First-principles data

r2SCAN gives orthorhombic Rh6ZnIn5 (Cmmm) an energy above the hull (EAH) of 0.0 meV/atom, a cohesive energy of the solid of 4.36 eV atom⁻¹, a DOS(E_F) of 0.21 per eV per atom, a γ_bare of 6.0 mJ/(mol K²) and a density ρ of 10.92 g/cm^3.
r2SCAN predicts that tetragonal Sr2Mg4Ge3Si (P-4m2) has an energy above the hull (EAH) of 58 meV/atom, a cohesive energy of the solid of 3.11 eV atom⁻¹, a DOS(E_F) of 0.24 per eV per atom, a γ_bare of 5.6 mJ/(mol K²) and a density ρ of 3.71 g/cm^3.
r2SCAN predicts that tetragonal Mg5In4Bi (P4/mmm) has an energy above the hull (EAH) of 90 meV/atom, a cohesive energy of the solid of 2.13 eV atom⁻¹, a DOS(E_F) of 0.41 per eV per atom, a γ_bare of 9.8 mJ/(mol K²), a density ρ of 5.52 g/cm^3 and an energy of formation including the spin-orbit interaction of -0.086 eV atom⁻¹.
r2SCAN predicts that orthorhombic Pd3B (Imm2) has an energy above the hull (EAH) of 43 meV/atom, a cohesive energy of the solid of 4.85 eV atom⁻¹, a DOS(E_F) of 0.30 per eV per atom, a γ_bare of 2.88 mJ/(mol K²) and a density ρ of 10.46 g/cm^3. As measured, Pd3B (Pnma) has a density of 10.925 g/cm³ (X-ray).